Task: estimate the AM05 result for Cu4OS [P-43m].
Answer: unit-cell volume 93.62 Å³ and number of formula units Z 1

Task: estimate the MACE-MPA-0 (machine-learned potential) result for LaCoAs2 [P4/nmm].
Answer: unit cell volume (8 atoms) 162.2 Å³

Task: estimate the DFT (r2SCAN) result for VCr14Fe [Cmmm, #65].
Answer: conventional cell volume (32 atoms) 413.4 Å³ and volume per atom 12.92 Å³

Q: What does DFT (LDA) give for normal spinel magnesium orthotitanate [Fd-3m, #227]?
A: The unit cell volume (56 atoms) is 570.1 Å³ and the volume per atom is 10.18 Å³.

Q: What does rev-vdW-DF2 give for BiMnO3 (bismuth manganite) [P4mm, #99]?
A: The cell volume (5 atoms) is 63.39 Å³.

Q: What does DFT (r2SCAN) give for Y6Ir5Zn [Immm, #71]?
A: The unit-cell volume (24 atoms) is 486.2 Å³.

Q: What does rVV10 give for La2O2Te (lanthanum oxytelluride) [I4/mmm, #139]?
A: The volume of the conventional unit cell is 229.4 Å³ and the number of formula units Z is 2.

Q: What does DFT (r2SCAN) give for LaAg3Zn [I4mm, #107]?
A: The unit cell volume (10 atoms) is 215.5 Å³.

Q: What does DFT (r2SCAN) give for Mn2Co13Be3Si2 [I4/mmm, #139]?
A: The unit cell volume is 415.2 Å³ and the number of formula units Z is 2.

Task: estimate the rSCAN result for ZrSiC2 [R3m, #160].
Answer: volume of the unit cell (hexagonal axes, Z = 3) 159.6 Å³

Q: What does DFT-PBEsol give for RbKAs6 [I422, #97]?
A: The conventional cell volume (16 atoms) is 523.5 Å³.

Q: What does hybrid DFT (HSE06) give for GaAl3O6 [Imma, #74]?
A: The unit cell volume is 762.4 Å³ and the number of formula units Z is 8.

Q: What does r²SCAN+rVV10 give for BeAl2Te4 [I-42m, #121]?
A: The conventional cell volume is 403.3 Å³, the number of formula units Z is 2 and the volume per atom is 28.81 Å³.

Q: What does SevenNet-l3i5 (machine-learned potential) give for MnCoNi2 [C2/m, #12]?
A: The conventional cell volume (8 atoms) is 87.83 Å³ and the volume per atom is 10.98 Å³.

Q: What does DFT-PBE give for AuCuSb [P4/nmm, #129]?
A: The volume of the conventional unit cell is 118.2 Å³, the number of atoms in the cell is 6 and the volume per atom is 19.70 Å³.

Task: estimate the SevenNet-l3i5 (machine-learned potential) result for Cd4CuGaO6 [P2/m, #10].
Answer: conventional cell volume (12 atoms) 152.5 Å³ and volume per atom 12.71 Å³

Task: estimate the PBEsol+SOC result for IrLiIn2 [Fm-3m, #225].
Answer: unit cell volume 268.4 Å³ and number of atoms in the cell 16

Q: What does hybrid DFT (HSE06) give for Ca2ZnO3 [P-3m1, #164]?
A: The conventional cell volume is 74.22 Å³ and the number of atoms in the cell is 6.

Task: estimate the DFT-PBE result for Sc6Cr16Au7 [Fm-3m, #225].
Answer: conventional cell volume 2014 Å³ and number of formula units Z 4

Task: estimate the optB86b-vdW result for HgGaI4 [P-1].
Answer: unit-cell volume (12 atoms) 457.3 Å³

Q: What does DFT (LDA) give for PbMoF6 [I4/m]?
A: The cell volume (Z = 2) is 294.2 Å³.

Task: estimate the GAM result for FeCoNi3Pt3 [C2/m, #12].
Answer: unit-cell volume (16 atoms) 212.2 Å³ and volume per atom 13.26 Å³

Q: What does r²SCAN+rVV10 give for Tl3NbSe4 [I-43m, #217]?
A: The cell volume V (16 atoms) is 487.0 Å³.

Q: What does DFT-PBEsol give for TaVBC [Cmcm, #63]?
A: The unit cell volume (16 atoms) is 160.5 Å³ and the volume per atom is 10.03 Å³.

Q: What does DFT (r2SCAN) give for Ac3AlO6 [P2_1/c, #14]?
A: The unit cell volume is 305.6 Å³ and the number of atoms in the cell is 20.

Task: estimate the DFT-PBEsol result for CdCu4S5 [I-4].
Answer: unit-cell volume 366.0 Å³ and number of formula units Z 2

Q: What does r²SCAN+D4 give for Al2Mo3O12 [P21/c]?
A: The unit-cell volume is 2017 Å³, the number of atoms in the cell is 136 and the volume per atom is 14.83 Å³.

Task: estimate the rVV10 result for TiSeTe [P63mc].
Answer: unit cell volume 155.2 Å³ and number of formula units Z 2

Q: What does DFT (r2SCAN) give for NaAg3F4 [Pm-3m, #221]?
A: The volume of the unit cell is 116.2 Å³, the number of formula units Z is 1 and the volume per atom is 14.52 Å³.

Task: estimate the DFT (r2SCAN) result for LaIrSb [Pnma, #62].
Answer: cell volume 280.3 Å³, number of formula units Z 4 and volume per atom 23.36 Å³

Q: What does DFT (r2SCAN) give for Mg6In2N [P4/mmm]?
A: The volume of the conventional unit cell (Z = 1) is 171.2 Å³ and the volume per atom is 19.02 Å³.

Q: What does PBEsol+D3 give for SnGeS4 [I-4] (remark: doubtful: it relaxed to a cell whose proportions differ from the given one's by over 8%)?
A: The unit cell volume is 283.6 Å³ and the number of formula units Z is 2.